DFT results

Crystal & Symmetry & Case & Theory & Remark & Result \\
\hline
C7H7Ag2BrO8S & P-1 & - & r2SCAN+rVV10 & - & exfoliation energy of the unrelaxed monolayer 42.4 meV Å⁻²; layer-to-layer distance in the crystal 7.11 Å; closest atomic contact between neighboring layers 1.69 Å \\
orthorhombic zinc germanium nitride & - & interstitial Zn (Zn(i)) diffusion, ion charge: 2, path: the easiest & HSE06 on a learned potential's paths & - & E_mig 0.24 eV \\
Pb2PaVO6 & P21/c & - & DFT-r2SCAN & - & conduction-band effective mass along b 1.6 m0; effective electron mass at 7° to the a direction 7.0 m0; electron effective mass at 7° from c* 14 m0 \\
RuO2(100)/CuScO2(10-10) interface & - & - & r2SCAN+rVV10 & this method failed a lab check: work of separation & work of separation W_sep 1.83 J/m² \\
V2O3(SeO3)2 & P21/c & W atom occupying a vanadium lattice site, Wyckoff 4e, x = 0.04, y = 0.17, z = 0.43 & DFT-HSE06 & - & donor level (+/0) above E_v 2.34 eV; donor level (+/0) below E_c 0.96 eV \\
Fm-3m Ba2MgWO6(110) on I-42d AgInS2(110) & - & - & r2SCAN+rVV10 with HSE06 band edges & - & valence-band offset (Ba2MgWO6 minus AgInS2) -1.88 eV; conduction-band offset (Ba2MgWO6 minus AgInS2) 0.959 eV \\
alpha-diselenium dibromide & - & - & r2SCAN+rVV10 & - & energy separation between the two highest valence bands 0.00 eV \\
MnNi5 & P-62m & -0.75% equibiaxial strain in (0001) & DFT-PBEsol & - & a 4.252 Å; c-axis length 4.043 Å; ρ 9.142 g/cc; mean nearest-neighbor separation 2.442 Å; shortest Ni nearest-neighbour distance 2.429 Å; first-shell Ni bond distance (max.) 2.506 Å \\
Ba6AgZn5 & Cmmm & - & DFT-r2SCAN & - & real part ε_1 of the complex permittivity for 633 nm light -1.2; Im(ε) at 633 nm 9.7 \\
Rh1.5In0.5O3 & R-3c & random substitutional alloy & DFT-HSE06 & - & calculated band gap with SOC 2.65 eV \\
KFeP2O7 (potassium iron(III) pyrophosphate) & P21/c & - & r2SCAN+U & - & V_zz at the K nucleus -1.29 ×10²¹ V/m²; electric field gradient asymmetry η at the potassium nucleus 0.33; K quadrupolar coupling constant C_Q (absolute value) 1.88 MHz; frequency of the uppermost K NQR line 0.957 MHz; V_zz at the Fe nucleus 1.52 ×10²¹ V/m²; electric field gradient asymmetry η at the iron nucleus 0.33 \\
Ba2SrCaSe4 & P2/m & - & WC & - & calculated VBM–CBM gap 1.73 eV \\
C4H2ClN3O2 & Pna21 & - & r2SCAN+rVV10 & - & per-atom electron population of the occupied N(2p) states 3.0; VBM-referenced center of mass of the occupied N 2p partial DOS -4.22 eV; per-atom electron population of the occupied Cl(3p) states 5.0; VBM-referenced center of mass of the occupied Cl 3p partial DOS -2.41 eV \\
La7Pd2Zn & P4/mbm & - & DFT-r2SCAN & - & Zn quadrupolar coupling constant C_Q (absolute value) 0.750 MHz; frequency of the uppermost Zn NQR line 0.225 MHz \\
C3H5Cl3MnN2 & C2/c & - & r2SCAN+rVV10 & - & E_hull 192 meV atom⁻¹; cohesive energy per atom 4.22 eV/atom; ρ 2.10 g/cc \\
Tl2PaPuSe4 & P2/m & - & DFT-HSE06 & - & calculated VBM–CBM gap 0.30 eV \\
RhSnS3 & P21/m & - & r2SCAN+rVV10 & - & spectral extent of optical hyperbolicity 0.09 eV; avg. Im ε_inter for λ from 800 to 2500 nm 11 \\
AgCu2PSe4 & I-42m & interstitial H & r2SCAN with HSE06 band edges & - & transition level (+/-) above E_v 0.64 eV; transition level (+/-) below E_c 0.61 eV \\
C22H24Se4 & P-1 & - & r2SCAN+rVV10 & - & calculated smallest direct gap 1.552 eV \\
Ni2HfGe2 & I4/mmm & - & DFT-HSE06 & - & volume per atom 14.5 A^3/atom \\
GeZr2O6 & Cm & - & SevenNet-l3i5 (machine-learned potential) & - & G_VRH 46.72 GPa; Hill Young's modulus E_H 126.0 GPa; ν_H 0.349; longitudinal wave velocity of the polycrystalline aggregate 6.362 km s⁻¹; S-wave velocity of the polycrystalline material 3.064 km s⁻¹; θ_D^el 435.9 K \\
C2H7MnO8P & P21/c & - & r2SCAN+U+rVV10 shifted to the HSE06 gap & - & refractive index for 589 nm light polarised at an angle of 29° to the a-axis 1.56; index of refraction for b-polarized light (589 nm) 1.67; index of refraction at 589 nm for light polarized 48° from the c-axis 1.70 \\
Sc4GaC2S & P-6m2 & - & DFT-r2SCAN & - & incompressibility 107 GPa \\
Zr4Os2N & Fd-3m & - & DFT-r2SCAN & - & volume per atom 17.0 A^3/atom \\
MgCd2O3 & Cmc21 & - & r2SCAN + spin-orbit coupling & The undoped crystal's own electrons and holes change the coefficient by 10 μV/K or more up to 10¹⁸ per cm³ at 900 K, and the second set's often at heavier doping and lower temperature too. Those values hang on the gap, and on giving electrons and holes the same relaxation time. r2SCAN usually makes a gap too narrow. HSE06 gives these bands a gap of 2.27 eV & relaxation-time-normalized electrical conductivity of the undoped crystal parallel to the a axis at 900 K 0.0046 ×10¹⁸ per Ω m s; ratio of b-axis electrical conductivity to relaxation time at 900 K without doping 0.0046 ×10¹⁸ per Ω m s; σ_c/τ (undoped, 900 K) 0.0043 ×10¹⁸ per Ω m s \\
ZrTiVS6 & P3m1 & same cell size and shape as ZrTiSnS6 & r2SCAN+D3(BJ) & - & magnetization M 0.11 μB/atom \\
KNiNpSe3 & P21/m & - & r2SCAN+rVV10 & - & per-atom electron population of the occupied K(3p) states 6.0; band center ε_3p − E_F of occupied K states -14.07 eV; per-atom electron population of the occupied Ni(3d) states 8.7; band center ε_3d − E_F of occupied Ni states -2.17 eV; per-atom electron population of the occupied Np(6d) states 2.2; per-atom electron population of the occupied Np(5f) states 4.1 \\
orthorhombic lutetium molybdate & - & Ce atom occupying a Lu lattice site, Δμ at the growth limit of lowest defect ΔH_f & r2SCAN with HSE06 band edges & - & defect formation enthalpy with the Fermi energy at midgap -0.06 eV \\
Zn4MnTe4Se & I-4 & - & r2SCAN+rVV10 & - & Zn phonon band center 139 cm-1; Mn phonon band center 164 cm-1; Te phonon band center 114 cm-1; Se phonon band center 155 cm-1 \\
alpha-lithium iridate & C2/m & - & vdW-DF3-opt2 & the same as without the splitting, since it is a metal in vdW-DF3-opt2 & highest zone-center phonon frequency with LO-TO splitting 598 cm-1 \\
wurtzite AlN & P63mc & interstitial N & r2SCAN with HSE06 band edges & - & N_unpaired (q = +3) 0.00; N_unpaired (q = +2) 1; N_unpaired (q = +1) 2; N_unpaired (q = 0) 1; N_unpaired (q = -1) 0.00; N_unpaired (q = -3) 0.00 \\
Bi2OTe2 & P4/nmm & - & rev-vdW-DF2 & - & ρ 8.04 g/cc; E_hull (compound itself excluded from the hull) 95 meV atom⁻¹ \\